DFT results

r2SCAN meta-GGA predicts that intermetallic PtAl$_{12}$ in Cmmm has a cell volume (Z = 2) of 425.1 Å³.
r²SCAN+rVV10 gives BrNbTe$_{4}$ in C2/c a cell volume (Z = 4) of 735.8 Å³.